DFT results

Within r2SCAN+U, KMnPaO$_5$ in C2/c is found to have a hole effective mass along [101] of 1.7 mₑ, a hole effective mass along b of 2.5 mₑ and a hole effective mass along a direction 5° from [10−1] of 3.7 mₑ.